DFT results

crystal; symmetry; theory; computed least direct gap with spin-orbit coupling [eV]
Nb2SiTe4; P-1; r²SCAN+rVV10; 0.43
Sr2Sn3O8; C2/m; DFT-r2SCAN; 3.44
TlBa2BiO6; C2/m; DFT-r2SCAN; 0.26
SnAl2BaS6; C2/c, no. 15; r²SCAN+rVV10; 1.00
Na3SnSiO7B; P21/m, no. 11; DFT-r2SCAN; 3.81
YSrBaSbO6; P222, no. 16; DFT-r2SCAN; 4.65
HfSe3; P21/m, no. 11; r²SCAN+rVV10; 0.77
Mg2Tl3F7; I4/mmm, no. 139; DFT-r2SCAN; 3.81